Q: What does r2SCAN+rVV10 give for Nb6FePt (Pm-3)?
A: The cell volume V (Z = 1) is 134.9 Å³.

Task: estimate the PET-OMat-S (machine-learned potential) result for α-tungstic oxide (P4/ncc).
Answer: cell volume V 229.6 Å³, number of formula units Z 4 and volume per atom 14.35 Å³

Task: estimate the HSE result for sodium metagallate (I-42d).
Answer: cell volume V (Z = 4) 208.6 Å³

Task: estimate the HSE result for ScZn2 (P6/mmm).
Answer: cell volume V 52.84 Å³, number of formula units Z 1 and volume per atom 17.61 Å³

Q: What does vdW-DF2 give for Heusler Co2TiAl (Fm-3m)?
A: The cell volume V (Z = 4) is 208.0 Å³.

Task: estimate the DFT-LDA result for NaCl-type plutonium monoarsenide.
Answer: cell volume V (Z = 4) 185.5 Å³

Task: estimate the r²SCAN result for HfO2 (P42/nmc).
Answer: cell volume V 66.56 Å³ and number of atoms in the cell 6

Task: estimate the GGA-PBE result for yttrium monotelluride (P-6m2).
Answer: cell volume V 59.19 Å³ and number of atoms in the cell 2

Q: What does r²SCAN give for Gd1 Pd1 (Cmcm)?
A: The cell volume V is 182.8 Å³, the number of formula units Z is 4 and the volume per atom is 22.85 Å³.

Task: estimate the r²SCAN result for Ba2 La1 Nb5 O15 (P4/mbm).
Answer: cell volume V (46 atoms) 631.6 Å³

Q: What does GGA-PBEsol give for S2 Sc4 Si1 Sn1 (I-4m2)?
A: The cell volume V is 314.9 Å³ and the number of formula units Z is 2.

Q: What does GFN1-xTB (tight binding) give for C6 Pb1 Si5 (P3m1)?
A: The cell volume V is 146.0 Å³ and the number of formula units Z is 1.